{"compound": "YRh3Al2", "space_group": "P6/mmm", "method": "r2SCAN+SOC", "electronic density of states near the Fermi level (within about 0.2 eV) [states/eV per atom]": 0.507}
{"compound": "FeMnTi2", "space_group": "P4/mmm", "system": "ordering with P4/mmm symmetry, 67% of pairs unlike", "method": "PBEsol", "calculated band gap Eg [eV]": 0.0}
{"compound": "GaSrF5", "space_group": "P212121", "method": "r2SCAN", "volume [Å3/atom]": 13}
{"compound": "tetragonal BaO2", "space_group": "I4/mmm", "system": "O 1s core level", "method": "HSE06", "VBM-referenced binding energy (BE) [eV]": 528.96}
{"compound": "GaZn2AgSe4", "space_group": "I-42m", "method": "PBEsol, with the gap widened to HSE06's", "optical dielectric constant ε∞ with the gap opened to match HSE06": 6.8, "static dielectric constant ε0 with a scissor correction to the HSE06 gap": 9.7}
{"compound": "Zn2As2O7", "space_group": "C2/c", "method": "r2SCAN", "bulk modulus divided by modulus of rigidity": 1.91, "vl [km/s]": 5.04, "shear sound velocity [km/s]": 2.80, "Debye-averaged speed of sound [km/s]": 3.12, "characteristic Debye temperature Θ [K]": 401, "minimum lattice thermal conductivity κ_min [W/(m·K)]": 1.1}
{"compound": "GaHf2Sb3", "space_group": "P-4m2", "method": "PBEsol + SOC", "superconducting transition temperature for μ* = 0.10 [K]": 0.84, "superconducting transition temperature for μ* = 0.16 [K]": 0.14}
{"compound": "Ir2Ti", "space_group": "Cmmm", "method": "r2SCAN", "resistivity–mean free path product along the worst axis [×10⁻¹⁶ Ω m²]": 17.2}
{"compound": "CuCd2GaSe4", "space_group": "I-4", "system": "-2.4% biaxial strain in the (110) plane", "method": "HSE06", "lattice constant c [Å]": 11.38, "ρ [g cm⁻³]": 5.669, "mean nearest-neighbor separation [Å]": 2.467, "d_min(Ga–first shell) [Å]": 2.406, "maximum first-shell bond length around gallium [Å]": 2.421, "strain component in the direction normal to (110) [%]": 2.139}
{"compound": "Fm-3m NaI(100) on F-43m InSb(110)", "method": "r2SCAN+rVV10", "separation work [J/m²]": 0.255, "smallest cross-interface atomic separation [Å]": 3.19, "interface dipole barrier [eV]": -0.569}
{"compound": "C18H26N4NiO4", "space_group": "P-1", "method": "r2SCAN+rVV10", "ΔE_hull [meV atom⁻¹]": 142, "cohesive energy Ec [eV per atom]": 4.68, "ρ [g cm⁻³]": 1.52}
{"compound": "Fe3CrHf2", "space_group": "R-3m", "method": "r2SCAN", "maximum spin moment within an atomic sphere [Bohr magnetons]": 2.28}